Calculated properties

AuCaC2 (Amm2) was studied in r2SCAN+rVV10, where its unit-cell volume equals 117.7 Å³ and its number of formula units Z equals 2. Within r2SCAN+rVV10, NaLi$_2$PuBr$_8$ (P-1) is found to have a unit-cell volume (12 atoms) of 355.3 Å³. In$_3$GaTe$_2$S$_2$ (Cm) was studied in HSE06+D3(BJ), where its unit-cell volume equals 462.4 Å³, its number of atoms in the cell equals 16 and its volume per atom equals 28.90 Å³. Within PBEsol, Ti (Fm-3m) is found to have a unit-cell volume (4 atoms) of 66.33 Å³. MgRuIrSn (Imm2) was studied in HSE06, where its unit-cell volume equals 123.0 Å³, its number of formula units Z equals 2 and its volume per atom equals 15.38 Å³. Within HSEsol, Sc$_2$ZnGa (Fm-3m) is found to have a unit-cell volume of 289.4 Å³ and a number of atoms in the cell of 16. Within r2SCAN, MgZn$_2$SeTe$_2$ (Imm2) is found to have a unit-cell volume of 336.0 Å³, a number of atoms in the cell of 12 and a volume per atom of 28.00 Å³. Within r2SCAN+rVV10, HgGa$_2$Si$_6$Se$_2$ (R-3m) is found to have a unit-cell volume (hexagonal axes, Z = 3) of 760.6 Å³. Within BLYP, LuCuO$_2$ (R-3m) is found to have a unit-cell volume (hexagonal axes) of 186.1 Å³, a number of atoms in the cell of 12 and a volume per atom of 15.51 Å³. Within PBE, Co$_2$PtPd (I4/mmm) is found to have a unit-cell volume (8 atoms) of 107.1 Å³. In$_2$SnO$_4$ (P42$_1$2) was studied in r2SCAN+rVV10, where its unit-cell volume equals 209.3 Å³, its number of atoms in the cell equals 14 and its volume per atom equals 14.95 Å³. Within r2SCAN+D3(BJ)+SOC, RuAsTe (P2$_1$/c) is found to have a unit-cell volume (Z = 4) of 235.7 Å³. Within r2SCAN+rVV10, C6H16AuBF4N4 (C2/c) is found to have a unit-cell volume of 1119 Å³ and a number of atoms in the cell of 128. TiVO$_4$ (Pmn2$_1$) was studied in MACE-MPA-0 (machine-learned potential), where its unit-cell volume (12 atoms) equals 204.2 Å³. Within PBEsol, YAgGa (C2/m) is found to have a unit-cell volume (Z = 4) of 244.5 Å³ and a volume per atom of 20.37 Å³. Within PBEsol, Zr2Bi (I4/mmm) is found to have a unit-cell volume of 277.3 Å³ and a number of atoms in the cell of 12.